DFT results

Task: estimate the HSE result for ZnSnO2 in #29.
Answer: calculated direct gap Eg^dir 3.27 eV, calculated band gap with SOC 3.18 eV, density 5.42 g/cm³ and energy relative to competing phases 29 meV/atom

As measured, K2Hg(CN)4 (Fd-3m) has a = 12.79 Å (H1_1 (spinel type), diffraction).
Task: estimate the revPBE result for K2Hg(CN)4 in Fd-3m.
Answer: lattice parameter a 13.304 Å

Q: What does r²SCAN give for BaRhZn2 in #63?
A: The mean atomic volume is 22.8 Å³/atom.

Q: What does r²SCAN give for V4FeNi15 in P4/mmm?
A: The plasma energy is 2.62 eV, the vF,rms is 1.85 ×10⁵ m/s, the product of resistivity and mean free path is 17.4 ×10⁻¹⁶ Ω m², the minimum unscreened plasma frequency is 1.80 eV, the maximum plasma frequency is 2.95 eV and the ρλ product along the best axis is 13.1 ×10⁻¹⁶ Ω m².